Computed values

r²SCAN gives LiPdAlF₆ in P-31c a vibrational entropy (50 K) of 9.0 J/(mol K), a vibrational entropy (100 K) of 39.6 J/(mol K), a vibrational entropy (200 K) of 113.4 J/(mol K), a vibrational entropy (298 K) of 178.2 J/(mol K), a vibrational entropy (600 K) of 316.8 J/(mol K) and a vibrational entropy (1000 K) of 426.6 J/(mol K).
PBEsol, harmonic, at constant volume gives pyrite-type MgO₂ a harmonic heat capacity at 298 K by PBEsol of 54.0 J/(mol K).
r2SCAN+rVV10 predicts that amorphous Si95Al5 oxynitride with 50% N (remark: a learned potential made the glass) has a vibrational entropy at 300 K of 1.38 k_B per atom and a zero-point energy of 108 meV/atom.
r²SCAN predicts that NiRh3Ga4 in Fmmm has an energy above hull of 44 meV/atom, a cohesive energy of 4.64 eV/atom, a states at Fermi level of 0.37 per eV per atom, an unenhanced Sommerfeld coefficient of 6.96 mJ/(mol K²) and a density of 10.14 g/cm³.